First-principles data

We ran vdW-DF3-opt2 on SrMg (No. 51) and found that its average DOS within approximately ±0.4 eV of the Fermi level is 0.885 states/eV per atom. We ran DFT (r2SCAN) on Mg4Pt4Si3 (C2/c) and found that its mean atomic volume is 16.8 Å³ per atom. When LaCu2Sb2 (No. 63) is calculated with r2SCAN+rVV10, the E_form is -0.62 eV atom⁻¹. When holes in Na2W4O13 (C2/m) is calculated with r2SCAN+SOC, the maximum power factor divided by relaxation time at 300 K is 10 ×10¹⁰ W/(m K² s), the maximum power factor divided by relaxation time at 600 K is 20 ×10¹⁰ W/(m K² s) and the maximum power factor divided by relaxation time at 900 K is 29 ×10¹⁰ W/(m K² s). We ran DFT (r2SCAN) on ε-Cu3Sn (No. 59) (biaxial ε_∥ = -3.6%, (010) plane) and found that its lowest optical phonon frequency at Γ (imaginary shown as negative) is 95.96 cm-1. When MgAgCuIn (F-43m) is calculated with DFT-LDA (remark: without LO-TO splitting), the top zone-centre optical mode is 232 cm-1. When a Li-for-Mg substitution in Cu2MgSiTe4 (No. 121) (growth conditions giving the lowest defect formation energy) is calculated with r2SCAN+rVV10 with HSE06 band edges, the defect formation energy of the 0 charge state for E_F at the valence band edge is 0.53 eV and the defect formation energy of the -1 charge state for E_F at the valence band edge is 0.60 eV. When Nd2Be2SiO7 (No. 113) is calculated with DFT (r2SCAN), the Nd-projected ⟨ω_ph⟩ is 149 cm-1, the Be-projected ⟨ω_ph⟩ is 659 cm-1, the Si-projected ⟨ω_ph⟩ is 586 cm-1 and the O-projected ⟨ω_ph⟩ is 483 cm-1. When Ta6Mo (No. 139) is calculated with DFT (r2SCAN), the wavelength of the dip in reflectivity is 580 nm and the reflectance at the dip is 45 %. We ran DFT (r2SCAN) on BaLa2Ag2In2 (No. 166) and found that its abs(C_Q) for In is 77.5 MHz and its highest NQR transition frequency for In is 12.9 MHz. We ran DFT (r2SCAN) on La2PdIn2 (No. 12) and found that its reflectivity for light of wavelength 450 nm is 46 %, its reflectivity for light of wavelength 550 nm is 51 %, its reflectivity for light of wavelength 633 nm is 54 % and its reflectivity for light of wavelength 650 nm is 54 %. We ran r2SCAN+rVV10 on Pd(100) covered by CaZrO3(010) (remark: it rests on a soft mode; an idealized interface; this method failed its lab check) and found that its inverse interface capacitance with both electronic and lattice screening is 0.3 m²/F and its static EOT adder with relaxed ions is 0.1 Å. We ran r2SCAN+rVV10 shifted to the HSE06 gap on erbium iodide (ErI3) (No. 12) and found that its n(0) is 2.09, its high-frequency dielectric constant ε_∞ is 4.36, its refractive index at 589 nm is 2.18, its Δn (long-wavelength limit) is 0.035, its birefringence value (Δn) at λ = 589 nm is 0.047 and its Abbe number (ν_d) is 16. When Si(111) with an Y3Si5 overlayer, with As segregation is calculated with r2SCAN with HSE06 band edges (remark: this method failed its lab check), the n-type Schottky barrier height is 0.15 eV and the p-type Schottky barrier height is 0.97 eV. When SrCaZnAsP (Cmc21) (at 600 K) is calculated with DFT (r2SCAN), the a-axis lattice thermal conductivity is 1.9 W/m-K, the lattice contribution to the b-axis thermal conductivity is 0.99 W/m-K and the lattice part of the thermal conductivity along c is 1.2 W/m-K. We ran DFT (r2SCAN) on FeRhCu2 (No. 119) and found that its 400–700 nm absorption cross section per volume of a sphere in water in the small-particle limit is 12 μm²/μm³ and its 700–1350 nm absorption cross section per volume of a sphere in water in the small-particle limit is 4.1 μm²/μm³.